DFT results

We ran r2SCAN meta-GGA on Ca2ScVO6 (P21/c) and found that its magnetic moment is 0.00 μB per formula unit. When MnFePtNi5 (P4/mmm) is calculated with EV93 (remark: another spin order may be lower), the magnetic moment is 9.99 μB per formula unit. When half-Heusler TiCoSn is calculated with RPBE, the magnetic moment is 0.88 μB per formula unit. We ran r2SCAN meta-GGA on beta-MnO2 (P42/mnm) and found that its magnetic moment is 0.00 μB per formula unit. We ran r2SCAN meta-GGA on CaYPt2 (Fm-3m) and found that its magnetic moment is 0.00 μB per formula unit. We ran r2SCAN+rVV10 on Zn2Sb2S5 (Cmc21) and found that its magnetic moment is 0.00 μB per formula unit. We ran r2SCAN+U on Ac3Zn2CoO9 (P-3m1) and found that its magnetic moment is 0.00 μB per formula unit. When K2EuSiSe5 (P21/c) is calculated with PBE0, the magnetic moment is 7.00 μB per formula unit. We ran r2SCAN meta-GGA on BaSr4Co2N4 (P4/ncc) and found that its magnetic moment is 0.00 μB per formula unit. We ran LAK on BaSrCrSnO6 (F-43m) and found that its magnetic moment is 2.0 μB per formula unit. We ran r2SCAN+U on Ba4CeMn3(PO4)8 (C2/m) (remark: the magnetic order is undecided) and found that its magnetic moment is 3.00 μB per formula unit. When MgPtI6 (R-3) is calculated with optB86b-vdW, the magnetic moment is 0.00 μB per formula unit. When SrCo2O3 (Cmmm) is calculated with HSE03 (remark: doubtful; another spin order may be lower), the magnetic moment is 3.6 μB per formula unit. We ran r2SCAN meta-GGA on Ca3SbBO3 (P63/mmc) and found that its magnetic moment is 0.00 μB per formula unit. When rock-salt CrTe is calculated with DFT (PBE), the magnetic moment is 3.99 μB per formula unit. We ran r2SCAN meta-GGA on Sm3GaC (Pnma) (remark: 4f moments left out) and found that its magnetic moment is 0.00 μB per formula unit. When CaPtAu4 (P63mc) is calculated with r2SCAN meta-GGA, the magnetic moment is 0.00 μB per formula unit. We ran r2SCAN meta-GGA on TeSeO4 (Ima2) and found that its magnetic moment is 0.00 μB per formula unit. We ran r2SCAN+U on CuTi2MoO6 (R3) and found that its magnetic moment is 0.00 μB per formula unit. When Sr3PaO6 (R-3) is calculated with r2SCAN meta-GGA, the magnetic moment is 1.0 μB per formula unit. We ran DFT (PBEsol) on FeNi (Pm-3m) and found that its magnetic moment is 3.40 μB per formula unit. When Ba3SnS (Pnma) is calculated with r2SCAN meta-GGA, the magnetic moment is 0.00 μB per formula unit. When layered perovskite K2NiF4 is calculated with DFT (PBEsol) (remark: other calculations of this phase find no net moment), the magnetic moment is 2.00 μB per formula unit. We ran r2SCAN0 on CsLiWO4 (I-4) and found that its magnetic moment is 0.00 μB per formula unit. We ran r2SCAN meta-GGA on CaTi4SiN3 (P4/nmm) (remark: the magnetic order is undecided) and found that its magnetic moment is 0.00 μB per formula unit. When HfMn2Ag3 (P4/mmm) is calculated with DFT (PBEsol), the magnetic moment is 0.00 μB per formula unit. We ran r2SCAN meta-GGA on Na4LiF5 (Immm) and found that its magnetic moment is 0.00 μB per formula unit. When Ag2Fe2Rh8AlGa3 (I4/mmm) is calculated with r2SCAN meta-GGA (remark: another spin order may be lower), the magnetic moment is 9.73 μB per formula unit. When Pt4Cu5 (I4/mmm) is calculated with r2SCAN meta-GGA, the magnetic moment is 0.00 μB per formula unit. When Al2Te2S (P21/c) is calculated with r2SCAN+rVV10, the magnetic moment is 0.00 μB per formula unit. When Na2CuMnF6 (P4mm) is calculated with PBE+U, the magnetic moment is 0.00 μB per formula unit. We ran r2SCANh on BaPbO2 (C2/c) and found that its magnetic moment is 0.00 μB per formula unit.